First-principles data

GGA-PBEsol predicts that YTi$_{3}$N$_{4}$ (Pm$\bar{3}$m, #221) has a formation energy per atom of -1.71 eV per atom. r²SCAN gives TiMoBAs (P$\bar{3}$m1, #164) a crystal density of 6.87 g/cm³, a ΔE vs. competing phases of 209 meV per atom, a crystal binding energy relative to isolated atoms of 5.43 eV per atom and a Fermi-level density of states of 0.29 per eV per atom.